Simulation summary

Task: estimate the r2SCAN result for HfFePd$_{6}$ (No. 123).
Answer: slope of ln(magnetic moment) vs. ln(volume) -0.01 and hydrostatic bulk modulus 189 GPa

Task: estimate the r2SCAN result for Sc$_{5}$Si$_{2}$Se$_{2}$ (No. 64).
Answer: slope of ln(magnetic moment) vs. ln(volume) 1.93 and hydrostatic bulk modulus 87.2 GPa